Calculated properties

AgCeCl6Li (space group P-31c, no. 163) was studied in r2SCAN+rVV10, where its energy above the hull (EAH) equals 9 meV/atom, its atomization energy per atom equals 3.78 eV atom⁻¹ and its D_calc equals 3.54 g cm⁻³.

Within r2SCAN+U+rVV10, Br2Cl2CuK2 (space group Fmmm, no. 69) is found to have an energy above the hull (EAH) of 18 meV/atom and a D_calc of 2.97 g cm⁻³.

Within DFT-r2SCAN, TlInGeF6 (space group P3m1) is found to have an energy above the hull (EAH) of 81 meV/atom, an atomization energy per atom of 3.91 eV atom⁻¹, a D_calc of 5.81 g cm⁻³ and a ΔHf (incl. SOC) of -2.371 eV atom⁻¹.

LaLiO6SrTe (space group F-43m, no. 216) was studied in DFT-r2SCAN, where its energy above the hull (EAH) equals 16 meV/atom, its atomization energy per atom equals 5.18 eV atom⁻¹, its D_calc equals 6.24 g cm⁻³ and its ΔHf (incl. SOC) equals -2.512 eV atom⁻¹.